{"formula": "Zr2SiN", "sg": "R-3m", "xc": "DFT-LDA", "elastic constant C13 [GPa]": 151.2, "elastic constant C33 [GPa]": 248.3, "elastic constant C44 [GPa]": 62.04, "isotropic Poisson ratio (VRH)": 0.360, "longitudinal wave velocity of the polycrystalline aggregate [km/s]": 6.281, "S-wave velocity of the polycrystalline material [km/s]": 2.937}
{"formula": "HfTaN", "sg": "P3m1", "xc": "GGA-PBEsol", "elastic constant C13 [GPa]": 138.7, "elastic constant C33 [GPa]": 461.1, "elastic constant C44 [GPa]": 128.7, "polarization-averaged intraband plasma energy [eV]": 3.384, "ωp (basal plane) [eV]": 3.099, "c-axis Drude plasma frequency [eV]": 3.892}
{"formula": "ZrAgAl", "sg": "P-6m2", "xc": "BLYP", "elastic constant C13 [GPa]": 69.29, "elastic constant C33 [GPa]": 127.4, "elastic constant C44 [GPa]": 49.94, "isotropic Poisson ratio (VRH)": 0.292, "longitudinal wave velocity of the polycrystalline aggregate [km/s]": 4.997, "S-wave velocity of the polycrystalline material [km/s]": 2.708}
{"formula": "3R-NbS2", "sg": "R3m", "xc": "DFT-LDA", "elastic constant C13 [GPa]": 11.87, "elastic constant C33 [GPa]": 65.25, "elastic constant C44 [GPa]": 10.26, "isotropic Poisson ratio (VRH)": 0.282}
{"formula": "Ni5AuIn2", "sg": "I4/mmm", "case": "constrained to the CoNi5In2 lattice", "xc": "GGA-PBEsol", "elastic constant C13 [GPa]": 203.0, "elastic constant C33 [GPa]": 281.8, "elastic constant C44 [GPa]": 120.8, "maximum local spin moment [μ_B]": 0.099, "isotropic Poisson ratio (VRH)": 0.347, "longitudinal wave velocity of the polycrystalline aggregate [km/s]": 5.416}
{"formula": "CsGaSbH", "sg": "P3m1", "xc": "DFT-LDA", "elastic constant C13 [GPa]": 17.18, "elastic constant C33 [GPa]": 36.90, "elastic constant C44 [GPa]": 19.15, "isotropic Poisson ratio (VRH)": 0.251, "longitudinal wave velocity of the polycrystalline aggregate [km/s]": 3.300, "S-wave velocity of the polycrystalline material [km/s]": 1.904}
{"formula": "CsKSe", "sg": "P42/mmc", "xc": "GGA-PBEsol", "elastic constant C13 [GPa]": 9.83, "elastic constant C33 [GPa]": 25.76, "elastic constant C44 [GPa]": 3.22, "isotropic Poisson ratio (VRH)": 0.352, "longitudinal wave velocity of the polycrystalline aggregate [km/s]": 2.604, "S-wave velocity of the polycrystalline material [km/s]": 1.245}
{"formula": "Y2SiTe", "sg": "P4/mmm", "xc": "HSEsol", "elastic constant C13 [GPa]": 18.78, "elastic constant C33 [GPa]": 190.0, "elastic constant C44 [GPa]": 28.56, "isotropic Poisson ratio (VRH)": 0.267, "longitudinal wave velocity of the polycrystalline aggregate [km/s]": 4.898, "S-wave velocity of the polycrystalline material [km/s]": 2.763}
{"formula": "CuAl3P2S2", "sg": "P-4m2", "xc": "GGA-PBEsol", "elastic constant C13 [GPa]": 70.14, "elastic constant C33 [GPa]": 119.9, "elastic constant C44 [GPa]": 50.49, "isotropic Poisson ratio (VRH)": 0.306, "longitudinal wave velocity of the polycrystalline aggregate [km/s]": 6.952, "S-wave velocity of the polycrystalline material [km/s]": 3.674}
{"formula": "ZnPbTe2", "sg": "P4/mmm", "xc": "GGA-PBEsol", "elastic constant C13 [GPa]": 17.89, "elastic constant C33 [GPa]": 111.2, "elastic constant C44 [GPa]": 14.11, "isotropic Poisson ratio (VRH)": 0.304, "longitudinal wave velocity of the polycrystalline aggregate [km/s]": 3.198, "S-wave velocity of the polycrystalline material [km/s]": 1.696}
{"formula": "ordered Rb0.5K0.5PbP", "sg": "P3m1", "xc": "GGA-PBEsol", "elastic constant C13 [GPa]": 14.34, "elastic constant C33 [GPa]": 33.23, "elastic constant C44 [GPa]": 13.49, "isotropic Poisson ratio (VRH)": 0.251, "longitudinal wave velocity of the polycrystalline aggregate [km/s]": 2.890, "S-wave velocity of the polycrystalline material [km/s]": 1.666}
{"formula": "FrNa2SbS4", "sg": "I-42m", "xc": "GGA-PBEsol", "elastic constant C13 [GPa]": 12.79, "elastic constant C33 [GPa]": 24.92, "elastic constant C44 [GPa]": 6.38, "isotropic Poisson ratio (VRH)": 0.320, "longitudinal wave velocity of the polycrystalline aggregate [km/s]": 3.030, "S-wave velocity of the polycrystalline material [km/s]": 1.560}
{"formula": "TiAuZn2", "sg": "P4/mmm", "xc": "GGA-PBEsol", "elastic constant C13 [GPa]": 109.8, "elastic constant C33 [GPa]": 158.8, "elastic constant C44 [GPa]": 71.66, "polarization-averaged intraband plasma energy [eV]": 5.265, "ωp (basal plane) [eV]": 5.819, "c-axis Drude plasma frequency [eV]": 3.930}
{"formula": "Y4Al3N7", "sg": "R3m", "xc": "r²SCAN", "elastic constant C13 [GPa]": 91.30, "elastic constant C33 [GPa]": 429.8, "elastic constant C44 [GPa]": 117.4, "isotropic Poisson ratio (VRH)": 0.287, "longitudinal wave velocity of the polycrystalline aggregate [km/s]": 7.766, "S-wave velocity of the polycrystalline material [km/s]": 4.243}
{"formula": "ScCuAl2", "sg": "P4/mmm", "xc": "GGA-PBEsol", "elastic constant C13 [GPa]": 65.29, "elastic constant C33 [GPa]": 156.3, "elastic constant C44 [GPa]": 83.75, "isotropic Poisson ratio (VRH)": 0.228, "longitudinal wave velocity of the polycrystalline aggregate [km/s]": 6.606, "S-wave velocity of the polycrystalline material [km/s]": 3.921}
{"formula": "Fe4IrCoSi2", "sg": "P-4m2", "xc": "r²SCAN", "elastic constant C13 [GPa]": 197.3, "elastic constant C33 [GPa]": 282.7, "elastic constant C44 [GPa]": 142.2, "maximum local spin moment [μ_B]": 2.935, "isotropic Poisson ratio (VRH)": 0.321, "longitudinal wave velocity of the polycrystalline aggregate [km/s]": 6.041}